First-principles data

compound; symmetry; case; functional; remark; result
Bi2FeSnO6; P21/c; -; r2SCAN+U; -; "electron effective mass at 19° from the c axis 0.59 mₑ; effective electron mass at 19° to the a* axis 1.2 mₑ; electron effective mass along b 2.3 mₑ"
AgV2(P2O7)2; P-1; -; r2SCAN+U; -; "E_above_hull 0.0 meV per atom; theoretical density 3.61 g cm⁻³"
InAg₂SrS₄; I4̄2m; -; r²SCAN; -; "daylight transmission at 10 nm thickness 75 %; spectral width of the hyperbolic regime 0.66 eV; ⟨ε_2^inter⟩ (800–2500 nm) 1.0"
Al₂CaP₂; P6₃/mmc; -; r²SCAN; -; effective mass of electrons 0.37 mₑ
InRb₃P₂; P1̄; -; r2SCAN+SOC; -; "SOC-induced valence-band spin splitting 0.00 meV; valence-band spin-splitting coefficient α 0.00 eV Å; CB spin splitting 0.00 meV; spin-splitting coefficient α_CB 0.00 eV Å"
Cu3Ge18O32; Cm; -; r²SCAN; -; ΔE_f -1.61 eV per atom
2H-barium manganese trioxide; P6₃/mmc; -; HSE; -; net magnetization 0.00 μB/atom
VZnNaF₆; P3̄1c; -; r2SCAN+U; -; "principal component of the electric field gradient at the fluorine site -6.25 ×10²¹ V/m²; electric field gradient asymmetry η at the fluorine nucleus 0.58"
ScTi2N2; Immm; -; PBEsol+DMFT at 600 K with a fixed double counting, paramagnetic; -; "E_g (DMFT, paramagnetic) 0.0 eV; effective mass enhancement from dynamical mean-field theory 1.15; DMFT Sommerfeld coefficient C_el/T per formula unit 7.5 mJ/(mol K²); maximum DMFT instantaneous local moment √⟨m_z²⟩ 1.51 μ_B; maximum persistent local moment μ_loc (one Cartesian component, paramagnetic DMFT) 0.11 μ_B"
Cs4Mn3SnCl12; Im-3m; -; r2SCAN+U+rVV10; -; Mn-projected spin moment magnitude from a calculation with spin-orbit coupling 4.43 μ_B
Rh₄FeMn₃; Pmmm; -; r²SCAN; -; "principal component of the electric field gradient at the iron site -1.13 ×10²¹ V/m²; electric field gradient asymmetry η at the iron nucleus 0.24"
amorphous C72Si21H7 at 1.979 g/cm³; -; -; r2SCAN+rVV10; a learned potential made the glass; "E 145.155 GPa; mean coordination 3.264; average bond length 1.682 Å; formation energy per atom 0.468 eV per atom; pressure -1.925 GPa"
AlSiP; P3m1; Se incorporated on the P sublattice (Se_P), Wyck. 1b, frac. coords. 1/3 2/3 0.09; HSE; -; "ε(0/+1) − E_v 1.61 eV; E_c − ε(0/+1) 0.04 eV"
NiMg₂O₃; C2/m; -; r2SCAN+U; -; mean atomic volume 9.2 A^3/atom
SnAl₃Au₄La₂; P4̄m2; -; r²SCAN; -; "real permittivity ε′ at 633 nm -2.5; ε″(633 nm) 21"
Bi₃SnPd₄Ba₂; P4̄m2; -; r2SCAN+rVV10; -; "unscreened Drude plasma energy 4.15 eV; smallest principal Drude plasma energy ħω_p 2.39 eV; lowest plasmon energy ħω_pl 10.81 eV; plasmonic figure of merit −ε′/ε″ at 633 nm 0.76; solar absorptance α_s (opaque) 42 %; daylight transmission at 10 nm thickness 56 %"
Pb₃As₄; P4̄3m; -; WC; -; density of electronic states g(E) within roughly 0.2 eV on either side of the Fermi level 0.135 states/eV per atom
TiMg₃SrN₄; Cm; -; r²SCAN; -; "G-modulus 67.8 GPa; E 170 GPa; Poisson's ratio 0.25; theoretical density 3.64 g cm⁻³; bulk modulus B 114 GPa; A_U 0.16"
MnCoNaRbSe₃; C2/m; -; HSE; -; calculated band gap 2.50 eV
Cs₂GeI₂Br₂; I4/mmm; -; r2SCAN+rVV10; -; "Ge NQCC (absolute value) 17.2 MHz; highest nuclear quadrupole resonance frequency of germanium 2.86 MHz; principal component of the electric field gradient at the iodine site 47.0 ×10²¹ V/m²; electric field gradient asymmetry η at the iodine nucleus 0.06; I NQCC (absolute value) 782 MHz; highest nuclear quadrupole resonance frequency of iodine 234 MHz"
Ni7CuGe2Si2; P-62m; -; r²SCAN; -; ΔE_f -0.36 eV per atom
FeK₂O₃; C2/c; -; HSE; -; "max abs(m) in Fe atomic spheres 3.10 μ_B; max abs(m) in O atomic spheres 0.25 μ_B"
film of hexagonal MnTe(0001) on cubic ZnSe(111)B, lattice match 2; -; -; r2SCAN+rVV10 with HSE06 band edges; -; "valence band discontinuity ΔE_v (positive if higher in MnTe) -0.496 eV; conduction band discontinuity ΔE_c (positive if higher in MnTe) -1.77 eV"
Mn5Si3-type Zr5Si3; P63/mcm; at 600 K; r²SCAN; "metallic, and in good metals electrons carry most of the heat; by r2SCAN, their part is 19 W/(m K) at 300 K; the lattice part leaves out scattering by electrons, so may be too high"; "κ_L,a 5.7 W m⁻¹ K⁻¹; b-direction phonon thermal conductivity k_ph 5.7 W m⁻¹ K⁻¹; lattice thermal conductivity along the c axis 8.7 W m⁻¹ K⁻¹"
wurtz-stannite SnCdAg₂S₄; -; -; r2SCAN+rVV10 and r2SCAN; -; "Fröhlich polaron constant α of conduction electrons 0.354; polaron binding energy E_pol (electron) 11 meV; electron polaron mass 0.14 mₑ; Fröhlich polaron coupling constant for holes 0.819; E_b (hole polaron) 26 meV; average ħω_LO 31 meV"
AlCo₂Ge₂; P3̄m1; -; SCAN; doubtful: it includes the strain energy of another functional's geometry; ΔE_f -0.32 eV per atom
Sr2Mg12Pt7; P-6; -; r²SCAN; -; "Drude plasma energy ħΩ_p 3.87 eV; square root of the mean-square Fermi velocity 5.93 ×10⁵ m/s; resistivity–mean free path product (ρλ) 20.8 ×10⁻¹⁶ Ω m²; minimum unscreened plasma frequency 3.58 eV; largest principal value of ω_p 4.41 eV; ρ × λ (best axis) 15.8 ×10⁻¹⁶ Ω m²"
Sr2CuO2Br2; I4/mmm; -; r2SCAN+rVV10; -; ΔE_f -2.23 eV per atom
Al6C3N2; R-3m; Si on Al's site, site 6c at 0 0 0.19, in the growth that favours it most; r2SCAN with HSE06 band edges; "further charges may be stable; Its formation energy is below zero at every Fermi level, so either the crystal takes up this defect in bulk, or a competing phase that would limit it isn't listed"; ΔE_f(q = +1) with the Fermi energy at the VBM -1.32 eV
BiLa₆Sb₂As₃; C2/m; -; r2SCAN+rVV10; -; "5d-projected electron count per La site in the occupied bands 1.9; 4f-projected electron count per La site in the occupied bands 0.2; occupied La 4f band centre relative to E_F -1.21 eV; 6s-projected electron count per Bi site in the occupied bands 1.6; occupied Bi 6s band centre relative to E_F -9.98 eV; 6p-projected electron count per Bi site in the occupied bands 3.7"
fibrous red elemental phosphorus; -; substitutional O (O_P), Wyckoff site 2i, x = 0.04, y = 0.1, z = 0.35; HSE; -; "ε(0/+1) − E_v 0.30 eV; E_c − ε(0/+1) 2.05 eV; ε(−1/0) − E_v 1.54 eV; E_c − ε(−1/0) 0.81 eV"
BeNa₄H₆; Cc; -; r²SCAN; -; "1s-projected electron count per H site in the occupied bands 1.3; centroid of the occupied H 1s PDOS (E_VBM = 0) -1.26 eV"